First-principles data

| crystal | symmetry | case | method | band gap of the bands used, in HSE06 with spin-orbit coupling, negative for an overlap [eV] |
|---|---|---|---|---|
| Ca₂FePdH₆ | No. 225 | temperature: 600, bands: hse06, doping: 21 | r²SCAN's bands fitted to HSE06's (with spin-orbit coupling) | 1.49 |